Simulation summary

Q: What does rev-vdW-DF2 give for a 2D slab of WSTe (P63mc) (1-layer) (remark: doubtful)?
A: The surface electron affinity χ is 3.3 eV.